DFT results

Formula, Symmetry, Theory, Unit-cell volume [Å³], Number of atoms in the cell
MoCu, P4/mmm, vdW-DF-cx, 26.91, 2